Computed values

r2SCAN+U gives monoclinic Na3FeO3 (space group No. 9) an incompressibility of 60 GPa.

r2SCAN+U predicts that cubic Sr4CuFe3O12 (space group No. 229) (remark: metallic, and in good metals electrons carry most of the heat) has a bulk/shear modulus ratio of 1.66, a longitudinal wave velocity of 6.86 km s⁻¹, a transverse wave speed cT of 3.97 km s⁻¹, an average sound speed v_avg of 4.40 km s⁻¹, a Debye temperature of 584 K and an amorphous limit of the lattice thermal conductivity of 1.6 W/m-K.

r2SCAN+rVV10 predicts that rhombohedral TlPuCl6 (space group No. 148) has a size of the spin moment per plutonium atom with spin-orbit interaction included of 2.98 μB and a total spin mag. moment incl. SO coupling of 2.86 μB per formula unit.

r2SCAN meta-GGA gives cubic VNi4Pt (space group No. 216) a wavelength of the reflectance dip of 400 nm and a reflectivity at the dip wavelength of 60 %.

r2SCAN+rVV10 gives monoclinic AgTcCl6 (space group No. 12) a net magnetization of 0.00 Bohr magnetons per atom.

r2SCAN+rVV10 predicts that cubic Rb3SbS3 (space group No. 198) has a stiffness matrix element C11 of 29.3 GPa, a stiffness matrix element C12 of 11.1 GPa and a stiffness matrix element C44 of 8.2 GPa.

r2SCAN with spin–orbit coupling predicts that TiP-type HfP (space group P63/mmc) (remark: The undoped crystal's own electrons and holes change the coefficient by 10 μV/K or more up to 10²¹ per cm³ at 300 K, up to 10²¹ at 600 K and up to 10²¹ at 900 K, and the second set's often at heavier doping and lower temperature too. Those values, of which some even have their sign reversed, hang on the overlap, and on giving electrons and holes the same relaxation time. r2SCAN can close a real gap) has an undoped Seebeck coefficient α at 300 K (scattering rate ∝ DOS) of -7 μV/K, an undoped Seebeck coefficient α at 600 K (scattering rate ∝ DOS) of -12 μV/K and an undoped Seebeck coefficient α at 900 K (scattering rate ∝ DOS) of -12 μV/K.

r2SCAN meta-GGA gives orthorhombic Y2PdSi (space group No. 38) a ρλ along the worst axis of 70.8 ×10⁻¹⁶ Ω m².

r2SCAN meta-GGA predicts that Cs2TiF4Cl2 (space group C2/m) (remark: doubtful) has a direction-averaged hole mass mh (harmonic mean) of 3.839 m_e.

r2SCAN+rVV10 gives monoclinic Ba2GdCl7 (space group No. 14) a magnetic moment at the Gd site of 6.96 μB.

r2SCAN meta-GGA gives hexagonal Mg4RuIrSn2 (space group No. 187) an unscreened free-electron (Drude) plasma energy of 4.60 eV, a lowest bare plasma energy over all polarisations of 2.97 eV, an energy of the lowest plasmon mode of 14.19 eV, a quasi-static Q_LSPR (−ε1/ε2) at 633 nm of 0.13, a solar energy absorption of an opaque layer of 47 % and a visible light transmittance of a 10 nm film of 39 %.

r2SCAN+rVV10 with HSE06 band edges predicts that a film of ScNiSb(110) (F-43m) on ZnRh2O4(110) (Fd-3m) has a ΔEv (ScNiSb relative to ZnRh2O4) of 1.95 eV and a ΔEc (ScNiSb relative to ZnRh2O4) of -0.624 eV.

r2SCAN meta-GGA gives tetragonal BaScTi2O6 (space group No. 123) a cell volume per atom of 11.9 A^3/atom.

r2SCAN meta-GGA gives tetragonal Ag2ZnSiTe4 (space group No. 82) (temperature: 300) a r2SCAN-BTE phonon thermal conductivity at 300 K, maximised over all directions of 1.22 W/m-K, an isotopically pure average lattice thermal conductivity at 300 K (r2SCAN, BTE) of 1.24 W/m-K, a proportion of heat-carrying phonon scattering due to four-phonon interactions in an r2SCAN BTE calculation at 300 K of 23.6 %, a cutoff MFP giving half of the total lattice thermal conductivity at 300 K by the BTE with the r2SCAN meta-GGA of 56.7 nm, a BTE-calculated LTC along the a axis at 300 K using r2SCAN of 1.22 W/m-K and a phonon thermal conductivity along b at 300 K from r²SCAN Boltzmann transport calculations of 1.22 W/m-K.

B3PW91 gives bromine at the arsenic position in chalcopyrite zinc silicon arsenide (space group No. 122) (substituted fraction x = 1/16) a calculated widest band gap in the vicinity of the Fermi level of 1.318 eV and a calculated highest occupied to lowest unoccupied eigenvalue gap of 1.318 eV. Experiment gives undoped ZnSiAs2 (I-42d) a band gap of 1.75 eV.

r2SCAN+U gives MnHfV2O6 (space group P1) a shortest V–O bond length of 1.95 Å, a shortest Hf–O bond length of 2.02 Å and a shortest Mn–O bond length of 2.09 Å.